Computed values

r2SCAN run on TaWSi (space group Pnma) finished: C44 = 149 GPa, C55 = 112 GPa, C66 = 155 GPa